Computed values

When the Co-Ga-Al compound CoGaAl₂ (space group Cmcm) is calculated with r²SCAN, the energy of formation is -0.2 eV per atom.

When the potassium neptunium zirconium telluride K₃NpZr₂Te₆ (space group P1̄) is calculated with r²SCAN+rVV10, the energy of formation is -1.2 eV per atom.

When Cu2CrTe4 (space group I-42m) is calculated with r²SCAN+rVV10, the energy of formation is 0.0 eV per atom.

Measurements on CaHfO3 (Pnma) find a formation enthalpy of -433 kcal/mol, or -3.755 eV/atom (298 K). We ran r²SCAN on calcium hafnate (CaHfO₃) (space group P4/mbm) and found that its energy of formation is -3.6 eV per atom.

We ran HSE06 on Cu₆Hg₃Sb₄S₁₂ (space group R3) and found that its energy of formation is -0.3 eV per atom.

We ran r²SCAN+rVV10 on C₄H₁₁NO₄ (space group Pca2₁) and found that its energy of formation is -0.4 eV per atom.

When SrCa3Au2Sb2 (space group P-4m2) is calculated with SOGGA, the energy of formation is -0.8 eV per atom.

We ran PBEsol on FeCoPt6 (space group I4/mmm) and found that its energy of formation is -0.1 eV per atom.

We ran PBEsol on the vanadium niobium tantalum carbide V₂Nb₃Ta₂C₇ (space group R3m) and found that its energy of formation is -0.6 eV per atom.

When the Ag-Pd-Al compound AgPd₇Al₈ (space group Cm) is calculated with r²SCAN, the energy of formation is -0.7 eV per atom.

When LuHf2NbO8 (space group I-4m2) is calculated with PBEsol, the energy of formation is -3.0 eV per atom.

When the calcium tantalum oxide Ca₃Ta₂O₈ (space group R3̄m) is calculated with HSE06 (remark: doubtful: it includes the strain energy of another functional's geometry), the energy of formation is -3.0 eV per atom.

We ran PET-OMat-S (machine-learned potential) on the lanthanum platinum sulfide La₂PtS (space group R3̄m) and found that its energy of formation is -1.6 eV per atom.

We ran r²SCAN on the Ir-Zn-Ga-Al compound Ir₄Zn₂GaAl (space group P4/mmm) and found that its energy of formation is -0.5 eV per atom.

We ran PET-MAD-S 1.6 (machine-learned potential) on SiGe₅Sb₈ (space group Cc) and found that its energy of formation is 0.3 eV per atom.

We ran HSE06 on ScRuAl5 (space group P4/mmm) and found that its energy of formation is -0.6 eV per atom.